Computed values

Q: What does DFT-r2SCAN give for CoGa5 (space group I4/mcm)?
A: The CIE 1976 lightness is 84, the CIELAB a* is 1, the CIE 1976 b* coordinate is 2 and the CIELAB chroma is 2.

Q: What does DFT-r2SCAN give for Pd2HoSi2 (space group #139)?
A: The CIE 1976 lightness is 78, the CIELAB a* is 3, the CIE 1976 b* coordinate is 11 and the CIELAB chroma is 12.

Q: What does DFT-r2SCAN give for Y3Pd2Pt (space group P21/m)?
A: The CIE 1976 lightness is 75, the CIELAB a* is 2, the CIE 1976 b* coordinate is 3 and the CIELAB chroma is 4.

Task: estimate the DFT-r2SCAN result for Ga3Mg2 (space group #127).
Answer: CIE 1976 lightness 89, CIELAB a* -6, CIE 1976 b* coordinate -4 and CIELAB chroma 8

Q: What does DFT-r2SCAN give for Pt2ScSi2 (space group #12)?
A: The CIE 1976 lightness is 75, the CIELAB a* is 1, the CIE 1976 b* coordinate is 5 and the CIELAB chroma is 5.

Q: What does DFT-r2SCAN give for BaNi2AsP (space group I4mm)?
A: The CIE 1976 lightness is 64, the CIELAB a* is 2, the CIE 1976 b* coordinate is 2 and the CIELAB chroma is 3.

Task: estimate the r2SCAN+rVV10 result for IrTe2S6 (space group #12).
Answer: CIE 1976 lightness 66, CIELAB a* -1, CIE 1976 b* coordinate -3 and CIELAB chroma 4

Q: What does DFT-r2SCAN give for GaAu3Y4 (space group #25)?
A: The CIE 1976 lightness is 80, the CIELAB a* is -3, the CIE 1976 b* coordinate is 12 and the CIELAB chroma is 12.

Task: estimate the DFT-r2SCAN result for Sc4AuPSe2 (space group P2/m).
Answer: CIE 1976 lightness 65, CIELAB a* 2, CIE 1976 b* coordinate 4 and CIELAB chroma 5

Task: estimate the DFT-r2SCAN result for Al2NiZr3C (space group #227).
Answer: CIE 1976 lightness 77, CIELAB a* 0.00, CIE 1976 b* coordinate 6 and CIELAB chroma 6

Task: estimate the DFT-r2SCAN result for IrCoTaMg (space group #216).
Answer: CIE 1976 lightness 75, CIELAB a* 0.00, CIE 1976 b* coordinate -3 and CIELAB chroma 3

Q: What does DFT-r2SCAN give for Nb7Ru6B8 (space group P6/m)?
A: The CIE 1976 lightness is 82, the CIELAB a* is -2 and the CIE 1976 b* coordinate is 1.

Task: estimate the DFT-r2SCAN result for AlGaCu2Sr (space group #129).
Answer: CIE 1976 lightness 88, CIELAB a* -1, CIE 1976 b* coordinate 5 and CIELAB chroma 5

Q: What does DFT-r2SCAN give for GaZr4C2S (space group #187)?
A: The CIE 1976 lightness is 72, the CIELAB a* is 0.00, the CIE 1976 b* coordinate is 2 and the CIELAB chroma is 2.

Task: estimate the DFT-r2SCAN result for Sc5AuSe4 (space group #87).
Answer: CIE 1976 lightness 73, CIELAB a* 0.00, CIE 1976 b* coordinate 9 and CIELAB chroma 9

Q: What does DFT-r2SCAN give for Pd4MgY2Ge3 (space group #115)?
A: The CIE 1976 lightness is 75, the CIELAB a* is 2, the CIE 1976 b* coordinate is 10 and the CIELAB chroma is 11.